crystal & symmetry & theory & remark & magnetic moment per atom [μB per atom] \\
\hline
FeLuNS & #123 & OFR2 & not the ground state & 0.8 \\
RbCuVCl6 & C2 & r2SCAN+U+rVV10 & - & 0.1 \\
sodium scandium protactinium selenide (Na₂ScPaSe₄) & #10 & r2SCAN meta-GGA & - & 0.0 \\
orthorhombic VCrO₄ & - & r2SCAN+rVV10 & - & 0.0 \\
Co₆Al intermetallic & #148 & MS0 & - & 1.5 \\
indium tin telluride (InSn₂Te) & #164 & r2SCAN+rVV10 & - & 0.0 \\
iron chromium telluride (FeCrTe₄) & #10 & r2SCAN+rVV10 & - & 0.0 \\
Al₂SiN₃ & #31 & r2SCAN meta-GGA & - & 0.0 \\